Calculated properties

Calculations on trigonal WTi₂O₆ in P3̄1m, trigonal with r²SCAN yield an energy above hull (E_hull) of 102 meV per atom, a cohesive energy of 6.64 eV per atom, a density of states at the Fermi energy of 0.27 per eV per atom, a band-structure Sommerfeld coefficient γ_band of 5.76 mJ/(mol K²), a mass per unit volume of 6.62 g/cm3 and a formation energy E_f calculated with spin–orbit coupling (SOC) of -2.812 eV per atom.
With r2SCAN+U, we obtain for monoclinic OsCuRaO₅ in C2/c, monoclinic an energy above hull (E_hull) of 52 meV per atom, a density of states at the Fermi energy of 0.19 per eV per atom, a band-structure Sommerfeld coefficient γ_band of 3.60 mJ/(mol K²), a mass per unit volume of 8.19 g/cm3 and a formation energy E_f calculated with spin–orbit coupling (SOC) of -1.613 eV per atom.
Calculations on orthorhombic NbBa₃P₄ in Pnma, orthorhombic with r2SCAN+rVV10 yield an energy above hull (E_hull) of 59 meV per atom, a cohesive energy of 4.61 eV per atom, a density of states at the Fermi energy of 0.12 per eV per atom, a band-structure Sommerfeld coefficient γ_band of 2.32 mJ/(mol K²) and a mass per unit volume of 4.53 g/cm3.
With r2SCAN+rVV10, we obtain for rhombohedral Ce₂CI₂ in R3̄m, rhombohedral an energy above hull (E_hull) of 114 meV per atom, a cohesive energy of 4.92 eV per atom, a density of states at the Fermi energy of 0.72 per eV per atom, a band-structure Sommerfeld coefficient γ_band of 8.45 mJ/(mol K²), a mass per unit volume of 6.16 g/cm3 and a formation energy E_f calculated with spin–orbit coupling (SOC) of -0.994 eV per atom.
With r²SCAN, we obtain for orthorhombic Sn₄Y in Imma, orthorhombic an energy above hull (E_hull) of 109 meV per atom, a cohesive energy of 3.71 eV per atom, a density of states at the Fermi energy of 0.41 per eV per atom, a band-structure Sommerfeld coefficient γ_band of 4.80 mJ/(mol K²), a mass per unit volume of 7.01 g/cm3 and a formation energy E_f calculated with spin–orbit coupling (SOC) of -0.273 eV per atom.
Calculations on orthorhombic InSb₃ in Cmcm, orthorhombic with r2SCAN+rVV10 yield an energy above hull (E_hull) of 73 meV per atom, a cohesive energy of 2.79 eV per atom, a density of states at the Fermi energy of 0.39 per eV per atom, a band-structure Sommerfeld coefficient γ_band of 3.64 mJ/(mol K²), a mass per unit volume of 6.82 g/cm3 and a formation energy E_f calculated with spin–orbit coupling (SOC) of -0.029 eV per atom.
Calculations on orthorhombic HfMg₂Sc₄ in Cmmm, orthorhombic with r²SCAN yield an energy above hull (E_hull) of 108 meV per atom, a cohesive energy of 3.62 eV per atom, a density of states at the Fermi energy of 0.85 per eV per atom, a band-structure Sommerfeld coefficient γ_band of 14.00 mJ/(mol K²), a mass per unit volume of 3.97 g/cm3 and a formation energy E_f calculated with spin–orbit coupling (SOC) of 0.081 eV per atom.
With r²SCAN, we obtain for Hf5Sb3 in Pnma an energy above hull (E_hull) of 20 meV per atom, a cohesive energy of 5.47 eV per atom, a density of states at the Fermi energy of 0.63 per eV per atom, a band-structure Sommerfeld coefficient γ_band of 11.84 mJ/(mol K²), a mass per unit volume of 11.92 g/cm3 and a formation energy E_f calculated with spin–orbit coupling (SOC) of -0.542 eV per atom.